With GGA-PBE, we obtain for Zn3Ag3Ge2 (space group Pmm2) a conventional cell volume of 137.9 Å³, a number of formula units Z of 1 and a volume per atom of 17.23 Å³.

Calculations on MgFe2O4 (space group Fd-3m) with MACE-MPA-0 (machine-learned potential) (remark: not the ground state) yield a conventional cell volume of 636.8 Å³ and a number of atoms in the cell of 56.

Calculations on SbAlPAs (space group R3m) with GGA-PBEsol yield a conventional cell volume (hexagonal axes) of 618.5 Å³ and a number of formula units Z of 6.

With GGA-PBEsol, we obtain for ordered Hf0.75Zr0.25Fe (space group P4/mmm) a conventional cell volume of 119.1 Å³ and a number of atoms in the cell of 8.

Calculations on TiSiC2 (space group P-4m2) with SCAN+rVV10 yield a conventional cell volume (Z = 1) of 46.75 Å³.

With PET-OMat-S+D3(BJ) (machine-learned potential), we obtain for MnCs2S2 (space group Ibam) a conventional cell volume (20 atoms) of 646.3 Å³.

Calculations on RbGeF3 (space group Pna2_1) with r²SCAN yield a conventional cell volume (20 atoms) of 391.0 Å³.

Calculations on Tl3AsSe3 (space group R3m) with r²SCAN yield a conventional cell volume (hexagonal axes, Z = 3) of 632.6 Å³.

Calculations on TlTcO4Cl2 (space group I-4) with r2SCAN+rVV10 yield a conventional cell volume of 369.0 Å³ and a number of formula units Z of 2.

Calculations on ZrCr2Se5 (space group C2/m) with r2SCAN+rVV10 yield a conventional cell volume (32 atoms) of 695.0 Å³ and a volume per atom of 21.72 Å³.

With PET-OMAD-S (machine-learned potential), we obtain for zincblende MgTe a conventional cell volume (Z = 4) of 266.8 Å³ and a volume per atom of 33.35 Å³.

Calculations on La2CuSbS6 (space group P21/c) with r²SCAN yield a conventional cell volume (Z = 2) of 442.8 Å³.

With LDA, we obtain for YLaRu2Sn2 (space group P4mm) a conventional cell volume of 136.7 Å³, a number of formula units Z of 1 and a volume per atom of 22.78 Å³.

With PET-OMat-S (machine-learned potential), we obtain for Cd7Pd3 (space group Im-3m) a conventional cell volume (Z = 4) of 872.7 Å³.

With PET-OMat-S (machine-learned potential), we obtain for Al5PtWNb (space group Pmm2) a conventional cell volume (Z = 1) of 124.8 Å³ and a volume per atom of 15.60 Å³.

With r²SCAN, we obtain for pyrochlore Pt2Bi2O7 a conventional cell volume of 1133 Å³, a number of formula units Z of 8 and a volume per atom of 12.87 Å³.

With WC, we obtain for AgNaFBr (space group R3m) a conventional cell volume (hexagonal axes) of 229.3 Å³, a number of formula units Z of 3 and a volume per atom of 19.11 Å³.

With GGA-PBEsol, we obtain for Ru2ZnCa2 (space group C2/m) a conventional cell volume (10 atoms) of 201.0 Å³ and a volume per atom of 20.10 Å³.

Calculations on InBiF4 (space group I4_1/amd) with r²SCAN yield a conventional cell volume (Z = 4) of 413.0 Å³.

Calculations on titanite-type CaSi2O5 with r²SCAN yield a conventional cell volume (32 atoms) of 321.3 Å³.

Calculations on VWC2 (space group Pmm2) with r²SCAN yield a conventional cell volume (4 atoms) of 39.38 Å³ and a volume per atom of 9.845 Å³.

With r2SCAN+rVV10, we obtain for Hf3N4 (space group R-3m) a conventional cell volume (hexagonal axes) of 249.9 Å³, a number of atoms in the cell of 21 and a volume per atom of 11.90 Å³.

With r²SCAN, we obtain for Nb7P4 (space group C2/m) a conventional cell volume (Z = 4) of 694.3 Å³.

Calculations on SiCO2Cl (space group C2/m) with GGA-PBEsol yield a conventional cell volume of 415.2 Å³ and a number of formula units Z of 4.